- yttrium tungstate [Pbcn]: r2SCAN0 volume of the unit cell (68 atoms) 1146 Å³, volume per atom 16.85 Å³
- NaAlH4 [P-1]: PBE volume of the unit cell (Z = 2) 205.7 Å³
- Ca3P6UZr2 [C2/m]: r2SCAN volume of the unit cell (Z = 2) 530.2 Å³
- Ga2MgZn2 [I4/mmm]: PBEsol volume of the unit cell (10 atoms) 173.2 Å³
- AgS4Ti2 [C2/m]: r2SCAN volume of the unit cell 267.3 Å³, number of atoms in the cell 14
- PuSbTe [P4/nmm]: PET-OMat-S (machine-learned potential) volume of the unit cell 170.4 Å³, number of formula units Z 2
- Mo2NiRu [P4/mmm]: PBEsol volume of the unit cell 54.05 Å³, number of formula units Z 1, volume per atom 13.51 Å³
- Au2ClKRb2 [P-3m1]: r2SCAN volume of the unit cell (Z = 1) 191.2 Å³
- AsLaTa [P4/nmm]: r2SCAN volume of the unit cell 137.5 Å³, number of formula units Z 2, volume per atom 22.92 Å³
- rock-salt indium(II) selenide [Fm-3m]: AM05 volume of the unit cell (Z = 4) 198.1 Å³
- Ga3InTe10 [Cm]: rVV10 volume of the unit cell 956.2 Å³, number of formula units Z 2
- CdCsH5Rb2 [I4/mcm]: r2SCAN volume of the unit cell (Z = 4) 805.0 Å³
- MnZnCu2Te4 [P-42m]: PBEsol (remark: not the ground state) volume of the unit cell 194.6 Å³, number of formula units Z 1
- BiMoO5Sm [P-1]: r2SCAN+rVV10 volume of the unit cell (32 atoms) 477.1 Å³
- vacancy-ordered double perovskite caesium hafnium chloride: PBE volume of the unit cell 1237 Å³, number of atoms in the cell 36, volume per atom 34.35 Å³
- red copper oxide [Pn-3m]: PBEsol volume of the unit cell 75.79 Å³, number of atoms in the cell 6
- Ni7O8 [Fm-3m]: HSE06 volume of the unit cell (Z = 4) 568.8 Å³, volume per atom 9.480 Å³
- PRu2Sn [Pmmn]: r2SCAN volume of the unit cell 129.0 Å³, number of atoms in the cell 8
- TiNi6In [P4/mmm]: PBEsol volume of the unit cell (8 atoms) 94.80 Å³
- CHf2Sn MAX phase: PBE volume of the unit cell 140.0 Å³, number of atoms in the cell 8
- MnNi3 [P-6m2]: r2SCAN (remark: doubtful) volume of the unit cell 46.21 Å³, number of atoms in the cell 4
- AuAg2 [P-3m1]: PET-OMAD-S (machine-learned potential) volume of the unit cell (Z = 1) 50.08 Å³
- Cl2FLa2N [Ibam]: r2SCAN volume of the unit cell 488.6 Å³, number of atoms in the cell 24
- La3Lu [I4/mmm]: r2SCAN volume of the unit cell 280.2 Å³, number of formula units Z 2